DFT results

Calculations on AgCuHgSiSe4 (I-4) with DFT (LDA) yield a unit-cell volume of 368.1 Å³ and a number of formula units Z of 2.
Calculations on trigonal Ta2 W1 (P-3m1) with EAM (force field) yield a unit-cell volume of 51.61 Å³, a number of atoms in the cell of 3 and a volume per atom of 17.20 Å³.
With DFT-r2SCAN, we obtain for orthorhombic La3 Pd1 (Pnma) a unit-cell volume (16 atoms) of 515.7 Å³.
Calculations on NaRb2TlBr6 (R-3) with DFT-PBEsol yield a unit-cell volume (hexagonal axes) of 1015 Å³, a number of atoms in the cell of 30 and a volume per atom of 33.85 Å³.
With DFT-r2SCAN, we obtain for hexagonal Cr3 Hf2 Si1 (P6$_{3}$/mmc) a unit-cell volume of 175.3 Å³, a number of formula units Z of 2 and a volume per atom of 14.61 Å³.
Calculations on rhombohedral K1 S2 Y1 (R-3m) with WC yield a unit-cell volume (hexagonal axes, Z = 3) of 301.9 Å³.
With BLYP, we obtain for tetragonal S1 Si1 Zr1 (P4/nmm) a unit-cell volume of 109.3 Å³ and a number of atoms in the cell of 6.
Calculations on monoclinic Ge1 S1 Se5 Sn2 (Cm) with DFT (LDA) yield a unit-cell volume (18 atoms) of 417.3 Å³ and a volume per atom of 23.18 Å³.
Calculations on monoclinic As1 Ge1 (C2/m) with DFT-r2SCAN yield a unit-cell volume of 598.3 Å³, a number of atoms in the cell of 24 and a volume per atom of 24.93 Å³.
With r²SCAN+rVV10, we obtain for trigonal Lu2 O2 Se1 (P-3m1) a unit-cell volume (Z = 1) of 80.12 Å³ and a volume per atom of 16.02 Å³.
With r²SCAN+U, we obtain for monoclinic Ag1 F14 Fe4 (P2$_{1}$/m) a unit-cell volume of 573.4 Å³ and a number of formula units Z of 2.
With DFT-r2SCAN, we obtain for hexagonal Bi1 Rh6 Sn3 Sr1 (P-6m2) a unit-cell volume of 208.7 Å³ and a number of formula units Z of 1.
Calculations on tetragonal Ba5 Bi3 O1 (I4/mcm) with r²SCAN+rVV10 yield a unit-cell volume (Z = 4) of 1380 Å³.
Calculations on D03 Fe$_{3}$Ge with MACE-MPA-0 (machine-learned potential) yield a unit-cell volume (16 atoms) of 191.7 Å³.
With GFN1-xTB (tight binding), we obtain for rhombohedral As1 Ga4 N1 P2 (R3m) a unit-cell volume (hexagonal axes, 24 atoms) of 493.8 Å³.
Calculations on monoclinic Ag5 O32 V12 (Cm) with DFT-r2SCAN yield a unit-cell volume (98 atoms) of 1235 Å³ and a volume per atom of 12.60 Å³.
Calculations on monoclinic Cs1 Ga3 Te3 Th3 (C2/m) with r²SCAN+rVV10 yield a unit-cell volume of 2636 Å³ and a number of atoms in the cell of 80.
Calculations on cubic Ti$_{2}$C with DFT-r2SCAN yield a unit-cell volume of 640.8 Å³, a number of atoms in the cell of 48 and a volume per atom of 13.35 Å³.
Calculations on orthorhombic As1 Ga1 S3 (Cmc2$_{1}$) with rev-vdW-DF2 yield a unit-cell volume of 435.0 Å³, a number of atoms in the cell of 20 and a volume per atom of 21.75 Å³.
Calculations on hexagonal Ba1 Sn5 (P6/mmm) with B3LYP yield a unit-cell volume (6 atoms) of 193.4 Å³.
Calculations on monoclinic O2 Sn1 Zn1 (C2/m) with r²SCAN+D3(BJ) yield a unit-cell volume of 208.2 Å³ and a number of atoms in the cell of 16.
With MACE-MPA-0 (machine-learned potential), we obtain for η-Hf$_{3}$N$_{2}$ (R-3m) a unit-cell volume (hexagonal axes, 15 atoms) of 208.5 Å³.
Calculations on CdGeCl6 (R-3) with SevenNet-0+D3(BJ) (machine-learned potential) yield a unit-cell volume (hexagonal axes) of 562.4 Å³, a number of formula units Z of 3 and a volume per atom of 23.43 Å³.
Calculations on BeZnSn2As4 (I-42m) with ωB97X yield a unit-cell volume (Z = 2) of 380.3 Å³.
With DFT-r2SCAN, we obtain for LaGa3O3 (P1) a unit-cell volume (Z = 11) of 1108 Å³.
Calculations on tetragonal ordered SnTaTe$_{0.25}$Se$_{0.75}$ (I4mm) with rVV10 yield a unit-cell volume of 585.4 Å³ and a number of atoms in the cell of 24.
Calculations on NbTaAl2 (Cmmm) with DFT-r2SCAN yield a unit-cell volume of 133.1 Å³, a number of formula units Z of 2 and a volume per atom of 16.63 Å³.
Calculations on SrSnHf2O6 (P4/mmm) with DFT-PBEsol yield a unit-cell volume of 139.2 Å³ and a number of formula units Z of 1.
Calculations on HfPdGe (P63mc) with MS2 yield a unit-cell volume (6 atoms) of 102.1 Å³.
With PBE+U, we obtain for MgCdV2O7 (Ima2) a unit-cell volume of 504.7 Å³ and a number of formula units Z of 4.
With DFT-PBEsol, we obtain for trigonal Ga2 N1 P1 (P3m1) a unit-cell volume of 62.06 Å³ and a number of formula units Z of 1.
With DFT-r2SCAN, we obtain for trigonal Al1 As3 In2 (P3m1) a unit-cell volume (Z = 1) of 158.9 Å³.